Calculated properties

At the DFT (r2SCAN) level, BiHgOS in C2, monoclinic shows a r2SCAN band gap without spin-orbit coupling of 2.02 eV.
At the r2SCAN+rVV10 level, Rh(111) on a ZrSiO$_4$(101) (zircon type) substrate (remark: this method failed a lab check: a work of adhesion's change between two substrates) shows a work of interfacial separation per unit area of 1.35 J m⁻², an adhesion work (no more than twice the surface energy of the metal) of 1.35 J m⁻² and a contact angle (CA) of 120 degrees.
According to DFT (r2SCAN), a neutral Ge vacancy in SnGeO4 in Cmmm (Ge-rich) has a change in total magnetic moment of 0.0 μ_B.
At the DFT (r2SCAN) level, Sr3NiCu2 in Pnma shows a modulus of rigidity of 17 GPa and an E of 43 GPa.
At the DFT (r2SCAN) level, Pd2ZrGa in Fm-3m shows a wavelength of the reflectance dip of 640 nm and a R$_{min}$ at the reflectivity dip of 37 %.
At the DFT-PBEsol level, CCaNi in P4$_2$/mmc, tetragonal shows an average DOS within approximately ±0.2 eV of the Fermi level of 0.419 states/eV per atom, a polycrystalline shear modulus in the Voigt-Reuss-Hill approximation of 48.51 GPa, an isotropic Young's modulus in the Voigt–Reuss–Hill (VRH) scheme of 125.7 GPa, an elastic stiffness constant C$_{11}$ of 311.8 GPa, an elastic stiffness constant C$_{12}$ of 29.97 GPa and an elastic stiffness constant C$_{13}$ of 46.46 GPa.
According to HSE06+BSE, GaVO$_4$ (gallium vanadate) in Cmcm, orthorhombic has a binding energy E$_b$ of the lowest-energy direct exciton of 1.424 eV, an E$_{opt}$ (first bright exciton) of 3.574 eV and a 589 nm refractive index with excitonic contributions included of 2.087.
At the HSE06, with r2SCAN's spin-orbit correction level, Cu$_2$Se (copper(I) selenide) in Pca2$_1$, orthorhombic (wavelength: 980, thickness: 1500, diameter: 20, bias: 2, gap: HSE06, bands: hse06, electron mobility: 400) (remark: with an input set by hand) shows a theoretical absorber energy bandgap (E$_g$) in the photodiode of 0.85 eV.